Computed values

Compound	Symmetry	System	Functional	Exfoliation energy E_exf from HSE06 with the MBD-FI dispersion correction [meV Å⁻²]
Zr-Bi compound ZrBi3	P21/m	scheme: MBD-FI, parts: layers	HSE06+MBD-FI (on r²SCAN+D4's structures, with its gain from restacking)	30.8
Nb3Se2	I4/mmm	scheme: MBD-FI, parts: layers	HSE06+MBD-FI	34.5